{"compound": "AgBOF2", "space_group": "P21/c", "method": "DFT (r2SCAN)", "computed band gap Eg [eV]": 2.76}
{"compound": "C24H16Br4Cu2FeN8", "space_group": "P-1", "method": "r2SCAN+rVV10", "computed band gap Eg [eV]": 1.85}